Simulation summary

ordered Ta0.5Nb0.5Al3 in No. 12; PBEsol; volume of the conventional unit cell 249.7 Å³; number of atoms in the cell 16
PtSrGe2 in No. 166; PBEsol; unit cell volume (hexagonal axes, 12 atoms) 255.5 Å³
SnHfO4 in No. 129; SevenNet-0 (machine-learned potential); cell volume V (Z = 2) 133.9 Å³
GaInPS in No. 164; r2SCAN+rVV10; unit cell volume 187.2 Å³; number of formula units Z 2
cubic TiSrO3; optB88-vdW; cell volume V (Z = 1) 60.88 Å³; volume per atom 12.18 Å³
AgCa2LiCl6 in No. 146; LDA; volume of the unit cell (hexagonal axes) 671.9 Å³; number of atoms in the cell 30
MoHfN in No. 129; r²SCAN; unit cell volume 78.84 Å³; number of formula units Z 2
Nb2C in No. 164; SevenNet-0 (machine-learned potential); unit cell volume (3 atoms) 42.97 Å³
H2Pb2O3 in No. 164; LDA; cell volume (7 atoms) 96.16 Å³
NiAs-type TiAs; PBE; unit cell volume (Z = 2) 71.06 Å³
AgPdLaCa in No. 6; r²SCAN; unit cell volume (4 atoms) 104.3 Å³
GaGe14Bi in No. 216; r²SCAN; cell volume V (Z = 4) 1534 Å³